Calculated properties

Compound & Space group & Method & Remark & Result \\
\hline
ZnO-Al₂O₃-In₂O₃-ZrO₂ glass (24 mol% ZrO₂, 16.7 mol% Al₂O₃ and 16.7 mol% In₂O₃, balance ZnO) & - & r2SCAN+rVV10 & a learned potential made the glass & density 5.27 g/cm³ \\
In₂O₃-WO₃-GeO₂-SiO₂ glass (26.7 mol% WO₃, 16.3 mol% GeO₂ and 8.9 mol% SiO₂, balance In₂O₃) & - & r2SCAN+rVV10 & a learned potential made the glass & density 6.30 g/cm³ \\
amorphous Sn54Zn31Zr8In7 oxide & - & r2SCAN+rVV10 & a learned potential made the glass & density 6.27 g/cm³ \\
FeCo₄Al & P3m1, no. 156 & r2SCAN+rVV10 & - & density 7.85 g/cm³; energy above competing phases 39 meV/atom; cohesive energy 4.98 eV/atom; states at Fermi level 0.62 per eV per atom \\
Fe₅GaSi₂ & I4/mmm, no. 139 & DFT-PBEsol & - & density 7.930 g/cm³; mean distance to the nearest neighbour 2.397 Å; lattice constant a 5.541 Å; lattice constant c 5.526 Å; mean distance from the Si site to its 8 nearest neighbours 2.397 Å \\
RbInBr₆ & P1, no. 1 & DFT (r2SCAN) & - & density 3.463 g/cm³; mean distance to the nearest neighbour 2.628 Å; lattice constant a 6.431 Å; lattice constant b 6.884 Å; lattice constant c 7.708 Å; mean distance from the In site to its 4 nearest neighbours 2.528 Å \\
YNiHfN₃ & Pnma, no. 62 & DFT (r2SCAN) & - & density 8.87 g/cm³; energy above competing phases 46 meV/atom; cohesive energy 6.26 eV/atom \\
ScHf3N4 & Pm-3m & DFT (LDA) & - & density 11.96 g/cm³; energy above competing phases -1 meV/atom; states at Fermi level 0.26 per eV per atom \\
Nb3W & Immm & DFT (r2SCAN) & - & density 11.03 g/cm³; energy above competing phases 9 meV/atom; cohesive energy 6.84 eV/atom; states at Fermi level 1.03 per eV per atom \\
amorphous Ge37Sb17Te46 & - & a learned potential & - & density 5.610 g/cm³; number density 31.790 atoms/nm³; mean coordination 3.182 \\
Si₀.₄₃B₀.₃₁Al₀.₂Y₀.₀₆OxNy glass (N/(N+O) = 0.45) & - & r2SCAN+rVV10 & a learned potential made the glass & density 2.772 g/cm³; Young's modulus 127.989 GPa; mean coordination of the cations 3.859; mean bond length 1.732 Å; formation energy -2.046 eV/atom \\
AlSiP & P3m1, no. 156 & DFT (r2SCAN) & - & density 2.32 g/cm³; energy above competing phases 58 meV/atom; cohesive energy 4.32 eV/atom \\
Cu5FeGa4Rh2O13 & P-6m2 & r2SCAN+U & - & density 6.30 g/cm³; energy above competing phases 44 meV/atom \\
Ge₁₂Se₇₃Sn₁₅ glass & - & r2SCAN+rVV10 & a learned potential made the glass & density 4.57 g/cm³ \\
Nb₂O₅-Ga₂O₃ glass (45 mol% Ga₂O₃, balance Nb₂O₅) & - & r2SCAN+rVV10 & a learned potential made the glass & density 4.290 g/cm³; Young's modulus 67.234 GPa; mean coordination of the cations 5.031; mean bond length 1.923 Å; formation energy -2.510 eV/atom \\
amorphous Sn60Al40 oxide & - & r2SCAN+rVV10 & a learned potential made the glass & density 5.59 g/cm³ \\